{"formula": "Ba₂ZnBi₂(010) (Ibam)/Si₂CN₄(100) (Aea2) interface", "xc": "r2SCAN+rVV10 with HSE06 band edges", "barrier height for holes going from Ba₂ZnBi₂ to Si₂CN₄ [eV]": 3.93, "barrier height for electrons going from Si₂CN₄ to Ba₂ZnBi₂ [eV]": -1.81}
{"formula": "MgCl₂(0001) (P3̄m1)/HgCdTe₂(112) (P4̄m2) [zincblende (110)] interface, lattice match 2", "xc": "r2SCAN+rVV10 with HSE06 band edges", "barrier height for holes going from MgCl₂ to HgCdTe₂ [eV]": -3.79, "barrier height for electrons going from HgCdTe₂ to MgCl₂ [eV]": 2.78}
{"formula": "R-3m NaScO2(0001) on P63/mmc BN(0001)", "xc": "r2SCAN+rVV10 with HSE06 band edges", "barrier height for holes going from NaScO₂ to BN [eV]": 3.04, "barrier height for electrons going from BN to NaScO₂ [eV]": 3.31}
{"formula": "SrO(100) (Fm3̄m)/CsICl₂(123̄2) (R3̄m) interface", "xc": "r2SCAN+rVV10 with HSE06 band edges", "barrier height for holes going from SrO to CsICl₂ [eV]": 1.71, "barrier height for electrons going from CsICl₂ to SrO [eV]": 3.28}
{"formula": "AlP(110) (F4̄3m)/WSe₂(0001) (P6₃/mmc) interface", "xc": "r2SCAN+rVV10 with HSE06 band edges", "barrier height for holes going from AlP to WSe₂ [eV]": -1.30, "barrier height for electrons going from WSe₂ to AlP [eV]": -0.45}
{"formula": "P4/nmm BaHBr(101) on P-4m2 AlGaAs2(100) [zincblende (110)]", "xc": "r2SCAN+rVV10 with HSE06 band edges", "barrier height for holes going from BaHBr to AlGaAs₂ [eV]": -2.42, "barrier height for electrons going from AlGaAs₂ to BaHBr [eV]": -0.0873}
{"formula": "InSb(110) (F4̄3m)/HgCdTe₂(112) (P4̄m2) [zincblende (110)] interface, lattice match 3", "xc": "r2SCAN+rVV10", "remark": "not checked against measurements", "barrier height for holes going from InSb to HgCdTe₂ [eV]": 0.28, "barrier height for electrons going from HgCdTe₂ to InSb [eV]": 0.11}
{"formula": "Ga₂Se₃(010) (Cc)/Ge(110) (Fd3̄m) interface", "xc": "r2SCAN+rVV10 with HSE06 band edges", "barrier height for holes going from Ga₂Se₃ to Ge [eV]": -1.54, "barrier height for electrons going from Ge to Ga₂Se₃ [eV]": -0.156}
{"formula": "R-3m Bi2Te2S(0001) on Cmcm DyCl3(010)", "xc": "r2SCAN+rVV10 with HSE06 band edges", "remark": "4f levels left out", "barrier height for holes going from Bi₂Te₂S to DyCl₃ [eV]": 3.03}
{"formula": "CaO(100) (Fm3̄m)/ScTaO₄(111̄) (P2/c) interface", "xc": "r2SCAN+rVV10 with HSE06 band edges", "barrier height for holes going from CaO to ScTaO₄ [eV]": 0.86, "barrier height for electrons going from ScTaO₄ to CaO [eV]": 0.38}
{"formula": "Ba₂ZnSb₂(110) (Ibam)/CuAlSe₂(101) (I4̄2d) interface", "xc": "r2SCAN+rVV10 with HSE06 band edges", "barrier height for holes going from Ba₂ZnSb₂ to CuAlSe₂ [eV]": 1.88, "barrier height for electrons going from CuAlSe₂ to Ba₂ZnSb₂ [eV]": 0.187}
{"formula": "BeTe(110) (F4̄3m)/Si(110) (Fd3̄m) interface, lattice match 3", "xc": "r2SCAN+rVV10", "remark": "this method missed its lab check", "barrier height for holes going from BeTe to Si [eV]": -0.27, "barrier height for electrons going from Si to BeTe [eV]": 1.01}